Calculated properties

r2SCAN predicts that the (001) surface plane of tetragonal Al1 Co2 Ga1 Ir2 Ti2 (P-4m2) (top layer CoIr, then TiAl) has a WF of 4.43 eV.